First-principles data

Task: estimate the r2SCAN result for Ca1 Ir1 Sr2 (Pnma).
Answer: interband ε2 (0.5 eV) 42, interband ε2 (0.75 eV) 21, interband ε2 (1 eV) 21, interband ε2 (1.25 eV) 21, interband ε2 (1.5 eV) 14 and interband ε2 (2 eV) 14

Task: estimate the r2SCAN result for diiron carbide (P-31m).
Answer: interband ε2 (0.5 eV) 67, interband ε2 (0.75 eV) 46, interband ε2 (1 eV) 33, interband ε2 (1.25 eV) 26, interband ε2 (1.5 eV) 23 and interband ε2 (2 eV) 21

Q: What does r2SCAN give for C1 Ir2 N1 V4 (P-3m1)?
A: The interband ε2 (0.5 eV) is 81, the interband ε2 (0.75 eV) is 53, the interband ε2 (1 eV) is 52, the interband ε2 (1.25 eV) is 46, the interband ε2 (1.5 eV) is 39 and the interband ε2 (2 eV) is 43.

Task: estimate the r2SCAN result for FeAl3 (Cmcm).
Answer: interband ε2 (3 eV) 18 and interband ε2 (5 eV) 19

Task: estimate the r2SCAN result for Li1 Mg1 Tl1 (P63/mmc).
Answer: interband ε2 (0.5 eV) 90, interband ε2 (0.75 eV) 55, interband ε2 (1 eV) 38, interband ε2 (1.25 eV) 33, interband ε2 (1.5 eV) 20 and interband ε2 (2 eV) 11

Task: estimate the r2SCAN result for Ta4Pt2C (Fd-3m).
Answer: interband ε2 (0.5 eV) 88, interband ε2 (0.75 eV) 57, interband ε2 (1 eV) 45, interband ε2 (1.25 eV) 27, interband ε2 (1.5 eV) 23 and interband ε2 (2 eV) 24

Q: What does r2SCAN give for Pd1 Sm1 Tl1 (P-62m)?
A: The interband ε2 (3 eV) is 17 and the interband ε2 (5 eV) is 6.4.

Q: What does r2SCAN give for Sc2InSn2 (P4/mbm)?
A: The interband ε2 (0.5 eV) is 48, the interband ε2 (0.75 eV) is 43, the interband ε2 (1 eV) is 32, the interband ε2 (1.25 eV) is 29, the interband ε2 (1.5 eV) is 29 and the interband ε2 (2 eV) is 25.

Task: estimate the r2SCAN result for Ti4ZnGa3 (Fmmm).
Answer: interband ε2 (0.5 eV) 50, interband ε2 (0.75 eV) 33, interband ε2 (1 eV) 23, interband ε2 (1.25 eV) 19, interband ε2 (1.5 eV) 19 and interband ε2 (2 eV) 17

Task: estimate the r2SCAN result for Nb5 Ta2 Ti2 (P-1).
Answer: interband ε2 (0.5 eV) 180, interband ε2 (0.75 eV) 77, interband ε2 (1 eV) 37, interband ε2 (1.25 eV) 23, interband ε2 (1.5 eV) 17 and interband ε2 (2 eV) 13

Q: What does r2SCAN give for La2 Pd3 Rh1 Sn4 (P-4m2)?
A: The interband ε2 (3 eV) is 9.3 and the interband ε2 (5 eV) is 7.4.

Q: What does r2SCAN give for TiTa2Nb (Fm-3m)?
A: The interband ε2 (0.5 eV) is 54, the interband ε2 (0.75 eV) is 36, the interband ε2 (1 eV) is 24, the interband ε2 (1.25 eV) is 17, the interband ε2 (1.5 eV) is 12 and the interband ε2 (2 eV) is 10.

Q: What does r2SCAN give for Al1 Ga4 Ir1 Y1 (P4/mmm)?
A: The interband ε2 (3 eV) is 14 and the interband ε2 (5 eV) is 12.

Task: estimate the r2SCAN result for Ti6Si2S (P-62m).
Answer: interband ε2 (3 eV) 16 and interband ε2 (5 eV) 7.4

Task: estimate the r2SCAN result for titanium monotelluride (P-6m2).
Answer: interband ε2 (0.5 eV) 30, interband ε2 (0.75 eV) 30, interband ε2 (1 eV) 32, interband ε2 (1.25 eV) 22, interband ε2 (1.5 eV) 17 and interband ε2 (2 eV) 18

Task: estimate the r2SCAN result for In5 Mg1 Sc4 (P4/mmm).
Answer: interband ε2 (0.5 eV) 54, interband ε2 (0.75 eV) 47, interband ε2 (1 eV) 25, interband ε2 (1.25 eV) 22, interband ε2 (1.5 eV) 19 and interband ε2 (2 eV) 21

Q: What does r²SCAN+rVV10 give for Ac1 O1 Tl2 (P4/nmm)?
A: The interband ε2 (3 eV) is 14 and the interband ε2 (5 eV) is 3.2.

Task: estimate the r2SCAN result for Ta1 Ti2 W6 (C2/m).
Answer: interband ε2 (0.5 eV) 104, interband ε2 (0.75 eV) 67, interband ε2 (1 eV) 49, interband ε2 (1.25 eV) 38, interband ε2 (1.5 eV) 29 and interband ε2 (2 eV) 24

Task: estimate the r2SCAN result for Pd1 Pu1 Ru1 U1 (F-43m).
Answer: interband ε2 (0.5 eV) 77, interband ε2 (0.75 eV) 69, interband ε2 (1 eV) 60, interband ε2 (1.25 eV) 62, interband ε2 (1.5 eV) 59 and interband ε2 (2 eV) 44

Q: What does r2SCAN give for Ni4 Sc2 Si4 Zr1 (Immm)?
A: The interband ε2 (0.5 eV) is 32, the interband ε2 (0.75 eV) is 24, the interband ε2 (1 eV) is 28, the interband ε2 (1.25 eV) is 29, the interband ε2 (1.5 eV) is 24 and the interband ε2 (2 eV) is 20.

Q: What does r2SCAN give for Al3 Mn1 Y2 (P63/mmc)?
A: The interband ε2 (3 eV) is 12 and the interband ε2 (5 eV) is 9.7.

Task: estimate the r2SCAN result for Al1 Au2 Ti1 (P4/mmm).
Answer: interband ε2 (0.5 eV) 29, interband ε2 (0.75 eV) 29, interband ε2 (1 eV) 20, interband ε2 (1.25 eV) 18, interband ε2 (1.5 eV) 18 and interband ε2 (2 eV) 19

Task: estimate the r2SCAN result for LuAu2 (I4/mmm).
Answer: interband ε2 (3 eV) 8.8 and interband ε2 (5 eV) 8.1

Task: estimate the r2SCAN result for Ni2 Pt3 Ru4 (C2/m).
Answer: interband ε2 (3 eV) 18 and interband ε2 (5 eV) 5.7

Task: estimate the r2SCAN result for Ir3 La2 Mg1 P4 (P-4m2).
Answer: interband ε2 (0.5 eV) 40, interband ε2 (0.75 eV) 24, interband ε2 (1 eV) 22, interband ε2 (1.25 eV) 20, interband ε2 (1.5 eV) 13 and interband ε2 (2 eV) 9.3

Q: What does r2SCAN give for Ti2Zn3Ga3 (Pmmm)?
A: The interband ε2 (0.5 eV) is 10, the interband ε2 (0.75 eV) is 10, the interband ε2 (1 eV) is 12, the interband ε2 (1.25 eV) is 15, the interband ε2 (1.5 eV) is 18 and the interband ε2 (2 eV) is 21.

Q: What does r2SCAN give for In1 Ir1 Pt1 Zr1 (I-4m2)?
A: The interband ε2 (3 eV) is 18 and the interband ε2 (5 eV) is 14.

Q: What does r2SCAN give for Ni1 Rh2 S2 (Ibam)?
A: The interband ε2 (0.5 eV) is 63, the interband ε2 (0.75 eV) is 50, the interband ε2 (1 eV) is 42, the interband ε2 (1.25 eV) is 35, the interband ε2 (1.5 eV) is 42 and the interband ε2 (2 eV) is 33.

Task: estimate the r2SCAN result for titanium (R-3m).
Answer: interband ε2 (0.5 eV) 49, interband ε2 (0.75 eV) 47, interband ε2 (1 eV) 45, interband ε2 (1.25 eV) 33, interband ε2 (1.5 eV) 28 and interband ε2 (2 eV) 24

Task: estimate the r2SCAN result for Ba1 Ge1 Pd2 (Cmcm).
Answer: interband ε2 (0.5 eV) 31, interband ε2 (0.75 eV) 19, interband ε2 (1 eV) 20, interband ε2 (1.25 eV) 20, interband ε2 (1.5 eV) 13 and interband ε2 (2 eV) 11

Task: estimate the r2SCAN result for Ni6 Ta1 Zr1 (P-6m2).
Answer: interband ε2 (0.5 eV) 18, interband ε2 (0.75 eV) 25, interband ε2 (1 eV) 21, interband ε2 (1.25 eV) 35, interband ε2 (1.5 eV) 42 and interband ε2 (2 eV) 33

Q: What does r2SCAN give for Sr2AgAu3 (Cm)?
A: The interband ε2 (3 eV) is 6.5 and the interband ε2 (5 eV) is 5.0.